{"formula": "Ba2ZnSbO6", "sg": "No. 166", "xc": "HSE06", "calculated direct band gap [eV]": 0.99, "calculated SOC-corrected band gap [eV]": 0.93}
{"formula": "RuCO3", "sg": "No. 167", "xc": "HSE06+D3", "calculated direct band gap [eV]": 3.06, "D_calc [g cm⁻³]": 5.83, "energy relative to competing phases [meV atom⁻¹]": 72}
{"formula": "MnAlF5", "sg": "No. 15", "xc": "r²SCAN+U", "calculated direct band gap [eV]": 5.03}
{"formula": "CaTa3ON5", "sg": "Cmcm", "xc": "HSE06", "calculated direct band gap [eV]": 2.16, "calculated SOC-corrected band gap [eV]": 1.81, "D_calc [g cm⁻³]": 9.09, "energy relative to competing phases [meV atom⁻¹]": 66}
{"formula": "Co3(SeO3)3·H2O", "sg": "P-1", "xc": "HSE06", "calculated direct band gap [eV]": 4.34}
{"formula": "NaLa2CuGa2Ta2O12", "sg": "No. 86", "xc": "HSE06", "calculated direct band gap [eV]": 2.88, "calculated SOC-corrected band gap [eV]": 2.81}
{"formula": "MgGa2N2", "sg": "No. 194", "xc": "HSE06", "calculated direct band gap [eV]": 2.81}
{"formula": "Cd2AsBr", "sg": "I-42d", "xc": "r²SCAN+rVV10", "calculated direct band gap [eV]": 1.01}